Calculated properties

We ran r2SCAN on Mg3MoO6 (space group R-3) and found that its calculated density is 4.07 g/cm3, its energy above the convex hull of competing phases is 61 meV/atom and its cohesive energy per atom is 5.40 eV/atom.